DFT results

According to HSE06, Ca3Be6(B3O10)(BO3)2F (P63/m) has a computed band gap of 7.73 eV.
According to HSE06, ordered Sn0.25Ge0.75Te (R3m, No. 160) (remark: doubtful) has a computed band gap of 0.24 eV.